Simulation summary

DFT (r2SCAN) predicts that SrRhGa in P4/nmm has a real dielectric function ε_1(633 nm) of -3.4 and an optical dielectric constant (imaginary part, 633 nm) of 15. DFT (r2SCAN) predicts that YZr2Zn in Immm has a real dielectric function ε_1(633 nm) of -0.35 and an optical dielectric constant (imaginary part, 633 nm) of 22. DFT (r2SCAN) predicts that BaZnSn in P63/mmc has a real dielectric function ε_1(633 nm) of -1.5 and an optical dielectric constant (imaginary part, 633 nm) of 12. DFT (r2SCAN) predicts that MoB in I41/amd has a real dielectric function ε_1(633 nm) of -8.5 and an optical dielectric constant (imaginary part, 633 nm) of 31. DFT (r2SCAN) gives ScFeRu in Imma a real dielectric function ε_1(633 nm) of -5.4 and an optical dielectric constant (imaginary part, 633 nm) of 26. DFT (r2SCAN) gives SrAuGa6 in P4/mmm a real dielectric function ε_1(633 nm) of -2.3 and an optical dielectric constant (imaginary part, 633 nm) of 19. DFT (r2SCAN) predicts that LaMg2Cu2Ge2 in R-3m has a real dielectric function ε_1(633 nm) of 3.9 and an optical dielectric constant (imaginary part, 633 nm) of 16. DFT (r2SCAN) predicts that YAu6In in C2/m has a real dielectric function ε_1(633 nm) of -15 and an optical dielectric constant (imaginary part, 633 nm) of 17. DFT (r2SCAN) predicts that YAu2Zn2Ga in P-3m1 has a real dielectric function ε_1(633 nm) of -14 and an optical dielectric constant (imaginary part, 633 nm) of 21. DFT (r2SCAN) predicts that TiNi2B4 in Immm has a real dielectric function ε_1(633 nm) of -3.6 and an optical dielectric constant (imaginary part, 633 nm) of 25. DFT (r2SCAN) predicts that Sr2Au4Ge3As in P-4m2 has a real dielectric function ε_1(633 nm) of -4.6 and an optical dielectric constant (imaginary part, 633 nm) of 12. DFT (r2SCAN) predicts that Ti3Si4 in Cmcm has a real dielectric function ε_1(633 nm) of 2.7 and an optical dielectric constant (imaginary part, 633 nm) of 23.